Simulation summary

Task: estimate the SevenNet-l3i5 (machine-learned potential) result for Ga3InCdMgO8 in R3m.
Answer: cell volume V (hexagonal axes) 504.7 Å³ and number of formula units Z 3

Q: What does PBEsol give for HfZrTi4V2Si8 in Cmmm?
A: The cell volume V (32 atoms) is 464.9 Å³.